r²SCAN predicts that Ti3Cu (Pm-3n) has a lowest optical phonon at the zone centre (negative if imaginary) of 127.9 cm⁻¹, a mean linear thermal expansion coefficient at 300 K of 9.500 10⁻⁶/K, a mean Grüneisen parameter at 300 K of 1.431, a heat capacity at constant pressure at 300 K of 97.40 J/(mol K) and an entropy at 298.15 K of 122.64 J/(mol K).
r²SCAN gives monoclinic PbSiO<sub>4</sub> (P2/c, No. 13) a lowest optical phonon at the zone centre (negative if imaginary) of 100.9 cm⁻¹, a mean linear thermal expansion coefficient at 300 K of 5.777 10⁻⁶/K, a mean Grüneisen parameter at 300 K of 1.198, a heat capacity at constant pressure at 300 K of 104.34 J/(mol K) and an entropy at 298.15 K of 94.08 J/(mol K).
PET-OMAD-S (machine-learned potential) predicts that cubic MgTiIrAl (F-43m, No. 216) has a lowest optical phonon at the zone centre (negative if imaginary) of 162.5 cm⁻¹, a mean linear thermal expansion coefficient at 300 K of 9.545 10⁻⁶/K, a mean Grüneisen parameter at 300 K of 1.726, a heat capacity at constant pressure at 300 K of 90.12 J/(mol K) and an entropy at 298.15 K of 108.56 J/(mol K).
GGA-PBEsol gives rhombohedral MgSn<sub>2</sub> (R-3m, No. 166) a lowest optical phonon at the zone centre (negative if imaginary) of 127.0 cm⁻¹, a mean linear thermal expansion coefficient at 300 K of 15.63 10⁻⁶/K, a mean Grüneisen parameter at 300 K of 1.305, a heat capacity at constant pressure at 300 K of 74.31 J/(mol K) and an entropy at 298.15 K of 131.88 J/(mol K).
r²SCAN predicts that cubic MgTiRhIn (F-43m, No. 216) has a lowest optical phonon at the zone centre (negative if imaginary) of 154.4 cm⁻¹, a mean linear thermal expansion coefficient at 300 K of 11.94 10⁻⁶/K, a mean Grüneisen parameter at 300 K of 2.026, a heat capacity at constant pressure at 300 K of 94.20 J/(mol K) and an entropy at 298.15 K of 125.64 J/(mol K).
GGA-PBEsol predicts that monoclinic ordered Sn<sub>0.5</sub>Si<sub>0.5</sub>O<sub>2</sub> (P2/c, No. 13) has a lowest optical phonon at the zone centre (negative if imaginary) of 152.4 cm⁻¹, a mean electronic relative permittivity of 4.160, a mean linear thermal expansion coefficient at 300 K of 4.426 10⁻⁶/K, a mean Grüneisen parameter at 300 K of 1.104, a heat capacity at constant pressure at 300 K of 50.10 J/(mol K) and an entropy at 298.15 K of 39.42 J/(mol K).
PET-OMAD-S (machine-learned potential) predicts that tetragonal CaGaN (P4/nmm, No. 129) has a lowest optical phonon at the zone centre (negative if imaginary) of 91.35 cm⁻¹, a mean linear thermal expansion coefficient at 300 K of 16.96 10⁻⁶/K, a thermal expansion coefficient across the c axis at 300 K of -0.003 10⁻⁶/K, a thermal expansion coefficient along the c axis at 300 K of 50.88 10⁻⁶/K, a mean Grüneisen parameter at 300 K of 1.835 and a heat capacity at constant pressure at 300 K of 66.33 J/(mol K).
PET-OMAD-S (machine-learned potential) predicts that SiSn (I212121) has a lowest optical phonon at the zone centre (negative if imaginary) of 53.96 cm⁻¹, a mean linear thermal expansion coefficient at 300 K of 3.365 10⁻⁶/K, a mean Grüneisen parameter at 300 K of 0.419, a heat capacity at constant pressure at 300 K of 45.06 J/(mol K) and an entropy at 298.15 K of 65.92 J/(mol K).
GGA-PBEsol predicts that chalcopyrite MgSnSb<sub>2</sub> has a lowest optical phonon at the zone centre (negative if imaginary) of 35.83 cm⁻¹, a mean linear thermal expansion coefficient at 300 K of 1.818 10⁻⁶/K, a mean Grüneisen parameter at 300 K of 0.187, a heat capacity at constant pressure at 300 K of 95.20 J/(mol K) and an entropy at 298.15 K of 166.68 J/(mol K).
r²SCAN gives Sr2AuAs (Fm-3m) a lowest optical phonon at the zone centre (negative if imaginary) of 64.61 cm⁻¹, a mean linear thermal expansion coefficient at 300 K of 17.97 10⁻⁶/K, a mean Grüneisen parameter at 300 K of 1.715, a heat capacity at constant pressure at 300 K of 100.64 J/(mol K) and an entropy at 298.15 K of 191.28 J/(mol K).
r²SCAN gives monoclinic ScSbSe<sub>3</sub> (P2<sub>1</sub>/m, No. 11) a lowest optical phonon at the zone centre (negative if imaginary) of 43.03 cm⁻¹, a mean linear thermal expansion coefficient at 300 K of 5.259 10⁻⁶/K, a mean Grüneisen parameter at 300 K of 0.160, a heat capacity at constant pressure at 300 K of 119.55 J/(mol K) and an entropy at 298.15 K of 197.75 J/(mol K).
PET-OMAD-S (machine-learned potential) predicts that tetragonal Ba<sub>2</sub>OTe (P4/nmm, No. 129) has a lowest optical phonon at the zone centre (negative if imaginary) of 36.03 cm⁻¹, a mean linear thermal expansion coefficient at 300 K of 16.31 10⁻⁶/K, a thermal expansion coefficient across the c axis at 300 K of 18.41 10⁻⁶/K, a thermal expansion coefficient along the c axis at 300 K of 12.12 10⁻⁶/K, a mean Grüneisen parameter at 300 K of 1.450 and a heat capacity at constant pressure at 300 K of 97.08 J/(mol K).
r²SCAN gives tetragonal TaPd (P4/nmm, No. 129) a lowest optical phonon at the zone centre (negative if imaginary) of 132.2 cm⁻¹, a mean linear thermal expansion coefficient at 300 K of 7.296 10⁻⁶/K, a mean Grüneisen parameter at 300 K of 1.966, a heat capacity at constant pressure at 300 K of 49.34 J/(mol K) and an entropy at 298.15 K of 74.66 J/(mol K).
r²SCAN gives anti-Ruddlesden–Popper Ca<sub>4</sub>As<sub>2</sub>O (I4/mmm, No. 139) a lowest optical phonon at the zone centre (negative if imaginary) of 106.9 cm⁻¹, a mean linear thermal expansion coefficient at 300 K of 15.20 10⁻⁶/K, a thermal expansion coefficient across the c axis at 300 K of 9.201 10⁻⁶/K, a thermal expansion coefficient along the c axis at 300 K of 27.21 10⁻⁶/K, a mean Grüneisen parameter at 300 K of 1.700 and a heat capacity at constant pressure at 300 K of 164.15 J/(mol K).
r²SCAN gives cubic ordered Ca<sub>0.25</sub>Ba<sub>0.75</sub> (Fm-3m, No. 225) a lowest optical phonon at the zone centre (negative if imaginary) of 62.94 cm⁻¹, a mean linear thermal expansion coefficient at 300 K of 20.92 10⁻⁶/K, a mean Grüneisen parameter at 300 K of 0.821, a heat capacity at constant pressure at 300 K of 26.22 J/(mol K) and an entropy at 298.15 K of 59.36 J/(mol K).
PET-OMAD-S (machine-learned potential) predicts that tetragonal ordered GaP<sub>0.25</sub>As<sub>0.5</sub>Sb<sub>0.25</sub> (P-42m, No. 111) has a lowest optical phonon at the zone centre (negative if imaginary) of 69.62 cm⁻¹, a mean linear thermal expansion coefficient at 300 K of 5.270 10⁻⁶/K, a mean Grüneisen parameter at 300 K of 0.596, a heat capacity at constant pressure at 300 K of 46.46 J/(mol K) and an entropy at 298.15 K of 66.66 J/(mol K).
r²SCAN gives monoclinic ordered Ge<sub>0.5</sub>Sn<sub>0.5</sub>O<sub>2</sub> (P2/c, No. 13) a lowest optical phonon at the zone centre (negative if imaginary) of 158.2 cm⁻¹, a mean linear thermal expansion coefficient at 300 K of 4.401 10⁻⁶/K, a mean Grüneisen parameter at 300 K of 1.075, a heat capacity at constant pressure at 300 K of 53.16 J/(mol K) and an entropy at 298.15 K of 45.09 J/(mol K).
r²SCAN gives FeB-type hafnium monosilicide (HfSi) a lowest optical phonon at the zone centre (negative if imaginary) of 110.0 cm⁻¹, a mean linear thermal expansion coefficient at 300 K of 7.245 10⁻⁶/K, a mean Grüneisen parameter at 300 K of 1.619, a heat capacity at constant pressure at 300 K of 44.74 J/(mol K) and an entropy at 298.15 K of 53.60 J/(mol K).
GGA-PBEsol predicts that tetragonal tantalum arsenide (TaAs) (I4<sub>1</sub>md, No. 109) (at 4 GPa) has a lowest optical phonon at the zone centre (negative if imaginary) of 128.5 cm⁻¹, a mean linear thermal expansion coefficient at 300 K of 5.511 10⁻⁶/K, a mean Grüneisen parameter at 300 K of 1.493, a heat capacity at constant pressure at 300 K of 46.44 J/(mol K) and an entropy at 298.15 K of 58.84 J/(mol K).
GGA-PBEsol predicts that monoclinic HfSn<sub>2</sub>GeO<sub>8</sub> (P2/m, No. 10) has a lowest optical phonon at the zone centre (negative if imaginary) of 96.71 cm⁻¹, a mean electronic relative permittivity of 4.607, a mean linear thermal expansion coefficient at 300 K of 3.795 10⁻⁶/K, a mean Grüneisen parameter at 300 K of 0.874, a heat capacity at constant pressure at 300 K of 225.2 J/(mol K) and an entropy at 298.15 K of 222.2 J/(mol K).
r²SCAN predicts that monoclinic ordered Ga<sub>0.25</sub>Al<sub>0.75</sub>P<sub>0.25</sub>As<sub>0.75</sub> (Pm, No. 6) has a lowest optical phonon at the zone centre (negative if imaginary) of 81.06 cm⁻¹, a mean linear thermal expansion coefficient at 300 K of 4.716 10⁻⁶/K, a mean Grüneisen parameter at 300 K of 0.684, a heat capacity at constant pressure at 300 K of 43.92 J/(mol K) and an entropy at 298.15 K of 52.04 J/(mol K).
In the lab, Cu3Al (phase not stated) shows a heat capacity of 97.24 J/(mol K) (290 to 373 K, mean over 17-100 C). PET-OMAD-S (machine-learned potential) predicts that tetragonal Cu<sub>3</sub>Al (I4/mmm, No. 139) has a lowest optical phonon at the zone centre (negative if imaginary) of 138.8 cm⁻¹, a mean linear thermal expansion coefficient at 300 K of 21.15 10⁻⁶/K, a mean Grüneisen parameter at 300 K of 2.669, a heat capacity at constant pressure at 300 K of 97.76 J/(mol K) and an entropy at 298.15 K of 123.20 J/(mol K).
GGA-PBEsol predicts that antiperovskite Y<sub>3</sub>TlC (Pm-3m, No. 221) has a lowest optical phonon at the zone centre (negative if imaginary) of 78.76 cm⁻¹, a mean linear thermal expansion coefficient at 300 K of 8.243 10⁻⁶/K, a mean Grüneisen parameter at 300 K of 1.254, a heat capacity at constant pressure at 300 K of 115.20 J/(mol K) and an entropy at 298.15 K of 178.75 J/(mol K).
PET-OMAD-S (machine-learned potential) predicts that Ag2AlBSe4 (I-4) has a lowest optical phonon at the zone centre (negative if imaginary) of 23.41 cm⁻¹, a mean linear thermal expansion coefficient at 300 K of 10.32 10⁻⁶/K, a mean Grüneisen parameter at 300 K of 1.222, a heat capacity at constant pressure at 300 K of 181.04 J/(mol K) and an entropy at 298.15 K of 278.32 J/(mol K).
PET-OMAD-S (machine-learned potential) predicts that orthorhombic SnSi<sub>5</sub> (Imm2, No. 44) has a lowest optical phonon at the zone centre (negative if imaginary) of 80.73 cm⁻¹, a mean linear thermal expansion coefficient at 300 K of 2.957 10⁻⁶/K, a mean Grüneisen parameter at 300 K of 0.428, a heat capacity at constant pressure at 300 K of 125.94 J/(mol K) and an entropy at 298.15 K of 146.70 J/(mol K).
GGA-PBEsol predicts that rhombohedral ordered Ga<sub>0.5</sub>Al<sub>0.5</sub>P<sub>0.5</sub>As<sub>0.5</sub> (R3m, No. 160) has a lowest optical phonon at the zone centre (negative if imaginary) of 71.57 cm⁻¹, a mean linear thermal expansion coefficient at 300 K of 4.767 10⁻⁶/K, a thermal expansion coefficient across the c axis at 300 K of 4.932 10⁻⁶/K, a thermal expansion coefficient along the c axis at 300 K of 4.436 10⁻⁶/K, a mean Grüneisen parameter at 300 K of 0.652 and a heat capacity at constant pressure at 300 K of 44.06 J/(mol K).
GGA-PBEsol gives orthorhombic TaTiC<sub>2</sub> (Pmmn, No. 59) a lowest optical phonon at the zone centre (negative if imaginary) of 129.2 cm⁻¹, a mean linear thermal expansion coefficient at 300 K of 5.286 10⁻⁶/K, a mean Grüneisen parameter at 300 K of 1.695, a heat capacity at constant pressure at 300 K of 72.16 J/(mol K) and an entropy at 298.15 K of 65.16 J/(mol K).
GGA-PBEsol gives orthorhombic TiGeO<sub>4</sub> (Pmc2<sub>1</sub>, No. 26) a lowest optical phonon at the zone centre (negative if imaginary) of 84.92 cm⁻¹, a mean linear thermal expansion coefficient at 300 K of 42.14 10⁻⁶/K, a mean Grüneisen parameter at 300 K of 0.354, a heat capacity at constant pressure at 300 K of 109.02 J/(mol K) and an entropy at 298.15 K of 109.68 J/(mol K).
GGA-PBEsol predicts that monoclinic ordered Ge<sub>0.25</sub>Si<sub>0.75</sub>O<sub>2</sub> (C2/m, No. 12) has a lowest optical phonon at the zone centre (negative if imaginary) of 200.9 cm⁻¹, a mean linear thermal expansion coefficient at 300 K of 4.490 10⁻⁶/K, a mean Grüneisen parameter at 300 K of 1.214, a heat capacity at constant pressure at 300 K of 44.94 J/(mol K) and an entropy at 298.15 K of 28.698 J/(mol K).
PET-OMAD-S (machine-learned potential) gives tetragonal Ca<sub>2</sub>AuAg (P4/mmm, No. 123) a lowest optical phonon at the zone centre (negative if imaginary) of 33.49 cm⁻¹, a mean linear thermal expansion coefficient at 300 K of 20.72 10⁻⁶/K, a mean Grüneisen parameter at 300 K of 1.744, a heat capacity at constant pressure at 300 K of 100.00 J/(mol K) and an entropy at 298.15 K of 180.96 J/(mol K).
PET-OMAD-S (machine-learned potential) gives InSiCN (P3m1) a lowest optical phonon at the zone centre (negative if imaginary) of 163.5 cm⁻¹, a mean linear thermal expansion coefficient at 300 K of 3.263 10⁻⁶/K, a thermal expansion coefficient across the c axis at 300 K of 2.574 10⁻⁶/K, a thermal expansion coefficient along the c axis at 300 K of 4.640 10⁻⁶/K, a mean Grüneisen parameter at 300 K of 0.742 and a heat capacity at constant pressure at 300 K of 67.36 J/(mol K).
r²SCAN gives cubic MgY<sub>2</sub>In (Fm-3m, No. 225) a lowest optical phonon at the zone centre (negative if imaginary) of 127.1 cm⁻¹, a mean linear thermal expansion coefficient at 300 K of 12.19 10⁻⁶/K, a mean Grüneisen parameter at 300 K of 1.331, a heat capacity at constant pressure at 300 K of 99.04 J/(mol K) and an entropy at 298.15 K of 157.20 J/(mol K).